Simulation summary

## Na2Mn3Cl8 in R-3m, rhombohedral, at T = 300 K
r2SCAN+U results
cubic anharmonic force as a percentage of the harmonic force at classical thermal displacements: 25
percent of heat-carrying phonon scattering due to four-phonon processes: 10
wave-like tunneling share of κ_L in percent: 20